Simulation summary

Within r2SCAN, Cd2KIO6 (space group R3) is found to have a cell volume (hexagonal axes) of 429.0 Å³ and a number of atoms in the cell of 30.
Within PBEsol, titanium aluminide (space group Pmmm) is found to have a unit cell volume of 97.79 Å³ and a number of atoms in the cell of 6.
In3As2Sb (space group P31m) was studied in PBEsol, where its volume of the unit cell (Z = 2) equals 363.2 Å³ and its volume per atom equals 30.27 Å³.
Te3MoO12 (space group R-3) was studied in PBE, where its unit cell volume (hexagonal axes, 48 atoms) equals 612.0 Å³ and its volume per atom equals 12.75 Å³.
Mg2NaKP2 (space group P4mm) was studied in r²SCAN+D3(BJ), where its volume of the conventional unit cell equals 136.1 Å³, its number of formula units Z equals 1 and its volume per atom equals 22.69 Å³.
Within EAM (force field), W3Ti5 (space group Im-3m) is found to have a cell volume V of 269.5 Å³ and a number of formula units Z of 2.
Within rigid-ion Morse (force field), Zr2SiGeO8 (space group Pmmm) is found to have a unit cell volume of 131.9 Å³, a number of atoms in the cell of 12 and a volume per atom of 10.99 Å³.
Within r2SCAN, VMn2O5 (space group Pnma) is found to have a cell volume of 386.6 Å³, a number of atoms in the cell of 32 and a volume per atom of 12.08 Å³.
Ga3AsSb2 (space group Imm2) was studied in LDA, where its unit-cell volume equals 310.2 Å³ and its number of atoms in the cell equals 12.
Within r2SCAN, Co5Ir2 (space group C2/m) is found to have a volume of the unit cell (Z = 2) of 170.2 Å³.
NbPbF6 (space group Fm-3m) was studied in r2SCAN, where its cell volume V equals 697.4 Å³ and its number of atoms in the cell equals 32.
Within r2SCAN, SrNaB5O9 (space group P2_1/c) is found to have a unit-cell volume of 697.0 Å³, a number of formula units Z of 4 and a volume per atom of 10.89 Å³.